Simulation summary

We ran r²SCAN on HfZrNi₂Ge₄ in P4mm and found that its formation energy from the elements is -0.55 eV per atom.